Simulation summary

[DFT-r2SCAN] hexagonal CrMnP [P6̄2m]: site moments (Cr) = -2.02 μB, site moments (Mn) = 3.62 μB